At the r2SCAN level, monoclinic lithium calcium silicide (Li2CaSi3) (P2/c, No. 13) shows a unit cell volume of 210.4 Å³ and a number of formula units Z of 2. At the CHGNet 0.3.0+D3(BJ) (machine-learned potential) level, tetragonal strontium hafnium nitride (SrHfN2) (P4/nmm, No. 129) shows a unit cell volume (Z = 2) of 132.2 Å³ and a volume per atom of 16.53 Å³. According to r2SCAN+rVV10, cubic Ba6RuPo2 (Fm-3m, No. 225) has a conventional cell volume of 1458 Å³ and a number of formula units Z of 4. At the PBE+U level, Li8CrO6 (P63cm) shows a unit cell volume (30 atoms) of 288.3 Å³. At the PBEsol level, Sn5Ge2C3 (R3m) shows a unit-cell volume (hexagonal axes) of 614.6 Å³ and a number of atoms in the cell of 30. At the r2SCAN level, tetragonal yttrium magnesium silicide (YMg2Si2) (I4/mmm, No. 139) shows a volume of the conventional unit cell of 201.2 Å³, a number of atoms in the cell of 10 and a volume per atom of 20.12 Å³. At the PBE level, monoclinic tantalum niobium nitride (TaNbN2) (C2/m, No. 12) shows a volume of the unit cell of 171.7 Å³ and a number of formula units Z of 4. At the r2SCAN+rVV10 level, Mg3TeSe2 (Cmc21) shows a unit cell volume of 679.2 Å³ and a number of atoms in the cell of 24. According to vdW-DF-C09, NiSi2 (Fm-3m) has a volume of the unit cell (12 atoms) of 159.8 Å³. According to PET-OMAD-S (machine-learned potential), Hf3Si5C8 (P3m1) has a unit cell volume of 197.7 Å³, a number of formula units Z of 1 and a volume per atom of 12.36 Å³. According to MACE-MPA-0 (machine-learned potential), monoclinic intermetallic Hf2Ta3 (C2/m, No. 12) has a cell volume V of 198.6 Å³, a number of formula units Z of 2 and a volume per atom of 19.86 Å³. According to r2SCAN, orthorhombic intermetallic TiRuNiPt (Pmmm, No. 47) has a unit-cell volume of 54.03 Å³ and a number of formula units Z of 1. At the r2SCAN-L level, trigonal GaIn2BAs4 (P3m1, No. 156) shows a volume of the conventional unit cell (8 atoms) of 188.3 Å³. According to HSE06, cubic gold niobium selenide (Au3NbSe4) (P-43m, No. 215) has a conventional cell volume of 226.5 Å³ and a number of formula units Z of 1. At the r2SCAN level, BaCa19 (P4/mmm) shows a cell volume V (20 atoms) of 883.0 Å³. At the r2SCAN level, orthorhombic copper aluminum silicide (Cu4AlSi) (Cmcm, No. 63) shows a conventional cell volume (24 atoms) of 305.8 Å³. According to PBEsol, AgCo2Al3 (P4/mmm) has a unit cell volume (6 atoms) of 76.89 Å³. At the r2SCAN level, C14 Laves phase BaMg2 shows a unit-cell volume (Z = 4) of 407.3 Å³. At the r2SCAN level, monoclinic BAs3O6 (P21, No. 4) shows a cell volume (Z = 2) of 314.0 Å³. According to PBEsol, orthorhombic intermetallic Fe2CoPd (Pmmm, No. 47) has a conventional cell volume of 48.29 Å³, a number of atoms in the cell of 4 and a volume per atom of 12.07 Å³. At the SevenNet-l3i5 (machine-learned potential) level, hexagonal strontium bromide (SrBr2) (P63/mmc, No. 194) shows a unit cell volume (6 atoms) of 186.2 Å³. At the HSE06 level, MnP-type VS shows a conventional cell volume of 106.7 Å³ and a number of formula units Z of 4. According to PET-OMAD-S+D3(BJ) (machine-learned potential), CuI-V has a cell volume of 92.69 Å³, a number of atoms in the cell of 4 and a volume per atom of 23.17 Å³. At the PBEsol level, famatinite-type InGa3P4 shows a volume of the conventional unit cell of 340.4 Å³ and a number of formula units Z of 2. According to HSE06, ScSeS (P-1) has a volume of the unit cell (Z = 2) of 128.5 Å³. According to rVV10, monoclinic W2SeTe3 (Cm, No. 8) has a unit-cell volume of 608.9 Å³ and a number of formula units Z of 4. According to r2SCAN, tetragonal intermetallic BaCaGa (P4/nmm, No. 129) has a unit cell volume of 215.8 Å³ and a number of formula units Z of 2. According to SevenNet-l3i5 (machine-learned potential), rhombohedral platinum titanium nitride (PtTiN2) (R-3m, No. 166) (remark: doubtful: it relaxed to a cell whose proportions differ from the given one's by over 8%) has a unit cell volume (hexagonal axes, Z = 3) of 127.8 Å³ and a volume per atom of 10.65 Å³. At the r2SCAN level, Sc5GeSi2 (Cmcm) shows a unit cell volume (32 atoms) of 633.6 Å³. At the PBEsol level, tetragonal iridium germanide (IrGe2) (I4/mcm, No. 140) shows a conventional cell volume of 188.6 Å³ and a number of atoms in the cell of 12. At the r2SCAN level, rhombohedral sodium lead tin chloride (Na2PbSnCl6) (R3, No. 146) shows a volume of the unit cell (hexagonal axes, Z = 3) of 860.1 Å³ and a volume per atom of 28.67 Å³. At the PBEsol level, B2 FeTi shows a cell volume of 24.70 Å³, a number of atoms in the cell of 2 and a volume per atom of 12.35 Å³.